Computed values

## Gd3Al2 in P4_2/mnm
DFT-r2SCAN results
remark: metallic, and in good metals electrons carry most of the heat
B/G ratio: 1.54
longitudinal elastic wave velocity (vl): 4.10 km/s
transverse wave speed cT: 2.42 km/s
Debye sound velocity vD: 2.68 km/s
T_Debye: 268 K
theoretical minimum κL: 0.56 W m-1 K-1

## ZnSO4 in F-43m
r2SCAN+rVV10 results
theoretical band gap: 5.2 eV

## Sr2CaMoO6 in P21/c
DFT-r2SCAN results
bulk modulus B0: 126 GPa

## SrAu2O4 in I41/a
DFT-r2SCAN results
electronic part of the relative permittivity at the r²SCAN level: 5.84

## HfTa3Nb2C3 in P3m1
DFT-r2SCAN results
remark: doubtful
D(E) averaged from about 0.2 eV below to about 0.2 eV above EF: 0.427 states/eV per atom

## Pnma ZrGe(010) on P-31m SrSb2O6(10-11)
r2SCAN+rVV10 results
minimum atom–atom distance between film and substrate: 1.85 Å
interface dipole potential step ΔV: -0.72 eV

## V5Ga4 in I4/mmm
DFT-r2SCAN results
total magnetic moment per atom: 0.1 μB per atom

## CaPt3As in I4mm
DFT-r2SCAN results
number of electrons in occupied 5d states per Pt atom: 9.0
occupied Pt 5d band center relative to the Fermi level: -3.56 eV
number of electrons in occupied 4s states per As atom: 1.7
occupied As 4s band center relative to the Fermi level: -12.59 eV
number of electrons in occupied 4p states per As atom: 3.6
occupied As 4p band center relative to the Fermi level: -5.33 eV

## CuF2·2H2O in C2/m
r2SCAN+rVV10 results
energy above the convex hull: 0.0 meV per atom
atomization energy per atom: 3.68 eV atom⁻¹
mass density: 3.15 g/cm3
lab value: density 2.93 g/cm³ (298 K, direct density measurement)

## AcMnN2 in C2
DFT-r2SCAN results
total magnetic moment per atom: 0.0 μB per atom

## La2ScCo9 in R-3m
DFT-r2SCAN results
plasma frequency ωp: 2.99 eV
r.m.s. Fermi speed: 2.50 ×10⁵ m/s
ρλ: 17.4 ×10⁻¹⁶ Ω m²
minimum plasma frequency: 2.95 eV
largest principal value of ωp: 3.01 eV
product of resistivity and electron mean free path along the most favourable axis: 16.0 ×10⁻¹⁶ Ω m²

## Cs3NdCr3O12 in C2/c
DFT-r2SCAN results
dNN(Cr–O): 1.61 Å
dNN(Nd–O): 2.38 Å
dNN(Cs–O): 3.00 Å

## Bi2AsS2 in C2/m, neutral Bi vacancy, site 4i at 0.27 0 0.83, Bi-rich
r2SCAN+rVV10 results
remark: ends as another defect, in which one As atom has moved into the empty site
formation energy: 1.8 eV

## rock-salt SnSe in Fm-3m
r2SCAN+rVV10 results
mass density: 6.13 g/cm3
atomization energy per atom: 3.52 eV atom⁻¹
DOS at EF: 0.013 per eV per atom
lab value: SnSe (Pnma): cohesive energy 3.21 eV per atom (heats of formation); SnSe (orthorhombic distorted rock salt, Pnma): density 6.18 g/cm³ (300 K)

## Lu2SCl4 in C2/c
DFT-r2SCAN results
total magnetic moment per atom: 0.0 μB per atom

## K3TlCe3S8 in R-3m
r2SCAN+rVV10 results
absolute value of the spin moment μS at the Ce site (SOC included): 0.66 μB

## CsNbF6 in R-3
DFT-r2SCAN results
energy above the convex hull: 0.0 meV per atom
atomization energy per atom: 4.98 eV atom⁻¹
mass density: 3.89 g/cm3

## Hf3Ti2Al in Cmmm
DFT-r2SCAN results
cell volume per atom: 20 Å³ per atom

## Tl2SrPb2Se4 in C2/m
DFT (LDA) results
remark: doubtful
hole effective mass mh* harmonically averaged over directions: 0.569 m_0

## Sc2Rh5GaB2 in P4/mbm
r2SCAN + spin-orbit coupling results
remark: The undoped crystal's own electrons and holes change the coefficient by 10 μV/K or more up to 10²¹ per cm³ at 300 K, up to 10²¹ at 600 K and up to 10²¹ at 900 K, and the second set's often at heavier doping and lower temperature too. Those values hang on the overlap, and on giving electrons and holes the same relaxation time. r2SCAN can close a real gap. HSE06 gives these bands no gap
undoped electrical conductivity over relaxation time along the a axis at 300 K: 84 ×10¹⁸ per Ω m s
undoped electrical conductivity over relaxation time along the a axis at 600 K: 78 ×10¹⁸ per Ω m s
undoped electrical conductivity over relaxation time along the a axis at 900 K: 74 ×10¹⁸ per Ω m s
relaxation-time-normalized electrical conductivity of the undoped crystal parallel to the c axis at 300 K: 230 ×10¹⁸ per Ω m s
relaxation-time-normalized electrical conductivity of the undoped crystal parallel to the c axis at 600 K: 220 ×10¹⁸ per Ω m s
relaxation-time-normalized electrical conductivity of the undoped crystal parallel to the c axis at 900 K: 220 ×10¹⁸ per Ω m s

## BaMn2P2 in I4/mmm, at 600 K
DFT-r2SCAN results
cubic anharmonic force as a percentage of the harmonic force at classical thermal displacements: 27
100 × τ_4ph⁻¹/τ_total⁻¹ for heat-carrying modes: 18
percentage of κ_lat carried by phonon coherences: 3

## Sr2Rh3CuAs4 in P-4m2
DFT-r2SCAN results
reflectance at a wavelength of 450 nm: 33 %
reflectance at a wavelength of 550 nm: 46 %
reflectance at a wavelength of 633 nm: 56 %
reflectance at a wavelength of 650 nm: 58 %

## ordered Sr0.5Ca0.5Te in P4/mmm
PBEsol on HSE06 bands + spin-orbit coupling results
isotropically averaged electron mobility μe at 300 K: 65.79 cm² V⁻¹ s⁻¹
mobility of electrons within the basal plane at T = 300 K: 64.89 cm² V⁻¹ s⁻¹
c-axis electron mobility at 300 K: 67.59 cm² V⁻¹ s⁻¹
directionally averaged hole mobility at 300 K: 51.06 cm² V⁻¹ s⁻¹
basal-plane hole mobility at 300 K: 51.75 cm² V⁻¹ s⁻¹
hole drift mobility μp (∥ c, T = 300 K): 49.67 cm² V⁻¹ s⁻¹

## ScZr4Ru in C2/m
DFT-r2SCAN results
size of the Ru NMR quadrupolar coupling CQ: 86.4 MHz
highest zero-field quadrupole resonance frequency of the Ru nuclei: 25.7 MHz

## SrCa(SO4)2 in P-3m1
DFT-r2SCAN results
Vzz(Sr): -6.95 ×10²¹ V/m²
quadrupole asymmetry parameter for strontium: 0.00
size of the Sr NMR quadrupolar coupling CQ: 51.3 MHz
highest zero-field quadrupole resonance frequency of the Sr nuclei: 8.55 MHz
Vzz(Ca): -2.75 ×10²¹ V/m²
quadrupole asymmetry parameter for calcium: 0.00

## RbKAs2P in Fmmm
r2SCAN+rVV10 results
energy above the convex hull: 23 meV per atom
atomization energy per atom: 2.81 eV atom⁻¹
mass density: 3.21 g/cm3

## ZnBeGe2N4 in I-4
DFT-r2SCAN results
lattice thermal conductivity along the most conductive direction at 300 K (BTE, r2SCAN): 57.75 W m-1 K-1

## Fe2P2O7 in P2_1/c
r2SCAN+U shifted to the HSE06 gap results
n(589 nm) at 22° from the a axis: 1.74
principal index of refraction at λ = 589 nm with vibration direction 30° from c: 1.75
refractive index along the b axis at 589 nm: 1.76

## InCl in Cmcm, electrons as charge carriers
r2SCAN + spin-orbit coupling results
Seebeck coefficient (1e+18 cm⁻³ doping, 900 K): -619 μV K⁻¹
Seebeck coefficient (1e+19 cm⁻³ doping, 900 K): -427 μV K⁻¹
Seebeck coefficient (1e+20 cm⁻³ doping, 900 K): -236 μV K⁻¹
Seebeck coefficient (1e+21 cm⁻³ doping, 900 K): -88 μV K⁻¹

## Zn2SnTe4 in P-42m, for T = 600 K
r2SCAN+rVV10 results
cubic anharmonic force as a percentage of the harmonic force at classical thermal displacements: 28
100 × τ_4ph⁻¹/τ_total⁻¹ for heat-carrying modes: 19
percentage of κ_lat carried by phonon coherences: 4

## Sr2Y2AgAuSe2Te4 in Amm2
r2SCAN+D3(BJ)-ATM results
ε∞ (isotropic average): 8.104
zero-frequency electronic refractive index (directional average): 2.847

## KU3O9 in Cmmm
r2SCAN+U results
Vzz(K): 4.75 ×10²¹ V/m²
quadrupole asymmetry parameter for potassium: 0.05
size of the K NMR quadrupolar coupling CQ: 6.93 MHz
highest zero-field quadrupole resonance frequency of the K nuclei: 3.46 MHz